Simulation summary

r2SCAN with HSE06 band edges run on scheelite-type strontium molybdate [I4₁/a, #88], nitrogen substituting for oxygen (N_O) (remark: further charges may be stable) finished: unpaired-electron count n_unp at a net charge of +3 = 0.00, unpaired-electron count n_unp at a net charge of +2 = 1, unpaired-electron count n_unp at a net charge of +1 = 0.00, unpaired-electron count n_unp at a net charge of 0 = 1, unpaired-electron count n_unp at a net charge of -1 = 0.00
r2SCAN with HSE06 band edges run on La₂Ag₂O₂TeSe [P4mm, #99], nitrogen substituting for selenium (N_Se) (remark: further charges may be stable) finished: unpaired-electron count n_unp at a net charge of 0 = 1, unpaired-electron count n_unp at a net charge of -1 = 0.00
r2SCAN+rVV10 with HSE06 band edges run on La₃Au₃Bi₄ [I4̄3d, #220], interstitial bismuth (Biᵢ) finished: unpaired-electron count n_unp at a net charge of +3 = 0.00, unpaired-electron count n_unp at a net charge of +2 = 1, unpaired-electron count n_unp at a net charge of +1 = 0.00, unpaired-electron count n_unp at a net charge of 0 = 1
r2SCAN with HSE06 band edges run on calcium peroxide [C2/c, #15], nitrogen substituting for oxygen (N_O) finished: unpaired-electron count n_unp at a net charge of +1 = 0.00, unpaired-electron count n_unp at a net charge of 0 = 1, unpaired-electron count n_unp at a net charge of -1 = 0.00
r2SCAN+rVV10 with HSE06 band edges run on RbTi₂Br₉ [P2/c, #13], niobium substituting for titanium (Nb_Ti) finished: unpaired-electron count n_unp at a net charge of +1 = 0.00, unpaired-electron count n_unp at a net charge of 0 = 1
r2SCAN with HSE06 band edges run on MgPdPt₂O₆ [Cmmm, #65], aluminum substituting for magnesium (Al_Mg) (remark: further charges may be stable) finished: unpaired-electron count n_unp at a net charge of +1 = 0.00, unpaired-electron count n_unp at a net charge of 0 = 1
r2SCAN with HSE06 band edges run on Na₂Ba₂UO₂S₄ [P1̄, #2], fluorine substituting for sulfur (F_S), 2i position, fractional coordinates 0.32, 0.66, 0.82 finished: unpaired-electron count n_unp at a net charge of +1 = 0.00, unpaired-electron count n_unp at a net charge of 0 = 1
r2SCAN with HSE06 band edges run on Nb₂Pd₃Se₈ [Pbam, #55], interstitial palladium (Pdᵢ) (remark: further charges may be stable) finished: unpaired-electron count n_unp at a net charge of +1 = 1, unpaired-electron count n_unp at a net charge of 0 = 0.00
r2SCAN with HSE06 band edges run on Bi2Pt2O7 [Fd-3m], N on O's site, site 48f at 0.42 0.12 0.12 finished: unpaired-electron count n_unp at a net charge of 0 = 1, unpaired-electron count n_unp at a net charge of -1 = 0.00
r2SCAN+rVV10 with HSE06 band edges run on 2H-SnS2 [P-3m1], interstitial Sn (remark: further charges may be stable) finished: unpaired-electron count n_unp at a net charge of +4 = 0.00, unpaired-electron count n_unp at a net charge of +3 = 1, unpaired-electron count n_unp at a net charge of +2 = 0.00, unpaired-electron count n_unp at a net charge of 0 = 0.00
r2SCAN with HSE06 band edges run on cubic double perovskite barium magnesium tungstate, potassium substituting for barium (K_Ba) (remark: further charges may be stable) finished: unpaired-electron count n_unp at a net charge of 0 = 1, unpaired-electron count n_unp at a net charge of -1 = 0.00
r2SCAN with HSE06 band edges run on Y₃InO₆ [R3̄, #148], nitrogen substituting for oxygen (N_O), frac. coords [0.03, 0.21, 0.4], Wyckoff symbol 18f finished: unpaired-electron count n_unp at a net charge of +2 = 1, unpaired-electron count n_unp at a net charge of 0 = 1, unpaired-electron count n_unp at a net charge of -1 = 0.00